| Compound | Symmetry | Theory | Result |
|---|---|---|---|
| Li2(BH4)(NH2) | R-3 | DFT-r2SCAN | mean on site force constant (Li) 56 N/m; mean on site force constant (B) 513 N/m; mean on site force constant (N) 537 N/m; mean on site force constant (H) 180 N/m |
| CsAl(NH2)4 | P4/n | r²SCAN+rVV10 | mean on site force constant (Cs) 35 N/m; mean on site force constant (Al) 412 N/m; mean on site force constant (N) 609 N/m; mean on site force constant (H) 261 N/m |
| CaSc2TiO6 | R3 | DFT-r2SCAN | mean on site force constant (Ca) 159 N/m; mean on site force constant (Sc) 255 N/m; mean on site force constant (Ti) 328 N/m; mean on site force constant (O) 189 N/m |
| h-BN | P63/mmc | r²SCAN+rVV10 | mean on site force constant (B) 634 N/m; mean on site force constant (N) 657 N/m |